Simulation summary

SevenNet-0 (machine-learned potential) run on trigonal Ga2 Ge1 Rh2 (space group #164), on the lattice of Co2Ga2Ge (remark: without LO-TO splitting) finished: highest optical phonon frequency at Γ = 334 cm⁻¹
r2SCAN+rVV10 run on monoclinic Bi3 Cl5 O10 Te4 (space group #12) (remark: has imaginary modes; without LO-TO splitting) finished: highest optical phonon frequency at Γ = 828 cm⁻¹
r2SCAN run on InGaAl2N4 (space group R-3m), -2% uniaxial strain along [0001] (remark: without LO-TO splitting) finished: highest optical phonon frequency at Γ = 761 cm⁻¹
PET-OMat-S (machine-learned potential) run on orthorhombic ordered Hf1.5Ti0.5Cu (space group #38) (remark: without LO-TO splitting) finished: highest optical phonon frequency at Γ = 222 cm⁻¹
r2SCAN run on Na2ZnAlF7 weberite (remark: has imaginary modes; without LO-TO splitting) finished: highest optical phonon frequency at Γ = 644 cm⁻¹
r2SCAN run on orthorhombic In1 S6 Y3 (space group #58) (remark: without LO-TO splitting) finished: highest optical phonon frequency at Γ = 397 cm⁻¹
PBEsol run on cubic I6 Mn1 Na2 (space group #225) (remark: without LO-TO splitting) finished: highest optical phonon frequency at Γ = 216 cm⁻¹
rVV10 run on trigonal Hf1 Se2 Te2 V1 (space group #164) (remark: without LO-TO splitting) finished: highest optical phonon frequency at Γ = 236 cm⁻¹